PBEsol+SOC predicts that NbCo<sub>5</sub> (No. 65) has a total magnetic moment per atom of 0.85 Bohr magnetons per atom.
DFT-r2SCAN gives BaTc<sub>2</sub>O<sub>8</sub> (No. 12) an energy above the hull (EAH) of 0.0 meV/atom, a cohesive energy of the solid of 5.36 eV atom⁻¹ and a ρ of 4.24 g/cc.
r²SCAN+U predicts that SrCaFe(PO<sub>4</sub>)<sub>2</sub> (No. 2) has an electron effective mass along an axis tilted 20 degrees from [1−10] of 22 m_0, an effective electron mass at 4° to the c direction of 31 m_0 and an electron effective mass m* along a direction tilted 23° from the reciprocal axis b* of 39 m_0.
PET-OMat-S+D3(BJ) (machine-learned potential) gives InGa<sub>5</sub>AlSb<sub>7</sub> (No. 160) a minimum optical phonon frequency ω<sub>min</sub> at the Γ point (imaginary modes negative) of 23.48 cm⁻¹.